Simulation summary

Crystal; Symmetry; Functional; Remark; Result
Ca2 Co1 Fe1 O6; R-3; r2SCAN+U; -; unit-cell volume (hexagonal axes, Z = 3) 317.1 Å³
Lu2 O4 Pb1; Cmcm; r²SCAN; -; "unit-cell volume 405.6 Å³; number of atoms in the cell 28"
A15 triniobium aluminide; Pm-3n; AM05; -; unit-cell volume (8 atoms) 135.5 Å³
S1 Sc2 Te2; R-3m; r2SCAN+rVV10; -; "unit-cell volume (hexagonal axes, Z = 3) 392.5 Å³; volume per atom 26.16 Å³"
(NH4)2Mo7S14·2NH3; Pm; r2SCAN+rVV10; -; unit-cell volume (Z = 1) 553.8 Å³
B2 TiOs; -; HSE06+D3; -; unit-cell volume (2 atoms) 27.90 Å³
Hg2 Pb1 S3; P3m1; r²SCAN; doubtful: two programs disagree under PBEsol; unit-cell volume (6 atoms) 174.1 Å³
lanthanum scandate (LaScO3); P-6m2; GGA-PBE; -; unit-cell volume (Z = 1) 94.88 Å³